Simulation summary

HSE06 predicts that HgSnSe (space group R3m) has a theoretical band gap of 1.58 eV.